Computed values

According to r2SCAN+U, monoclinic zinc nickel gallium oxide ZnNiGaO₄ in C2/c, #15 (at 300 K) has a frequency below which heat is carried in 100 nm grains (50%) of 98 cm-1 and a frequency below which heat is carried in 100 nm grains (90%) of 239 cm-1.
At the r2SCAN meta-GGA level, tetragonal As₄GeSiZn₂ in I4̄2m, #121 (at 300 K) shows a frequency below which heat is carried in 100 nm grains (50%) of 73 cm-1 and a frequency below which heat is carried in 100 nm grains (90%) of 163 cm-1.
According to r2SCAN meta-GGA, monoclinic copper gold sulfide CuAuS₄ in P2/c, #13 (at 300 K) has a frequency below which heat is carried in 100 nm grains (50%) of 52 cm-1 and a frequency below which heat is carried in 100 nm grains (90%) of 89 cm-1.
At the r2SCAN meta-GGA level, orthorhombic silver tantalum oxide AgTa₃O₈ in Ibam, #72 (at 300 K) shows a frequency below which heat is carried in 100 nm grains (50%) of 120 cm-1 and a frequency below which heat is carried in 100 nm grains (90%) of 586 cm-1.
According to r2SCAN meta-GGA, CaBi2SnO8 in Cmmm (at 300 K) has a frequency below which heat is carried in 100 nm grains (50%) of 79 cm-1 and a frequency below which heat is carried in 100 nm grains (90%) of 204 cm-1.
At the r2SCAN meta-GGA level, Y2Cu2O5 in C2/m (at 300 K) shows a frequency below which heat is carried in 100 nm grains (50%) of 95 cm-1 and a frequency below which heat is carried in 100 nm grains (90%) of 380 cm-1.
According to r2SCAN meta-GGA, rhombohedral lithium niobium oxide Li₇NbO₆ in R3, #146 (at 300 K) has a frequency below which heat is carried in 100 nm grains (50%) of 87 cm-1 and a frequency below which heat is carried in 100 nm grains (90%) of 194 cm-1.
According to r2SCAN+U, trigonal yttrium chromium iridium oxide YCrIrO₆ in P3̄1c, #163 (at 600 K) has a frequency below which heat is carried in 100 nm grains (50%) of 75 cm-1 and a frequency below which heat is carried in 100 nm grains (90%) of 198 cm-1.
According to r2SCAN meta-GGA, tetragonal B₂Cu₂O₆Sr in I4̄2m, #121 (at 300 K) has a frequency below which heat is carried in 100 nm grains (50%) of 126 cm-1 and a frequency below which heat is carried in 100 nm grains (90%) of 412 cm-1.
According to r2SCAN meta-GGA, monoclinic AlMgO₅P in P2₁/c, #14 (at 300 K) has a frequency below which heat is carried in 100 nm grains (50%) of 93 cm-1 and a frequency below which heat is carried in 100 nm grains (90%) of 253 cm-1.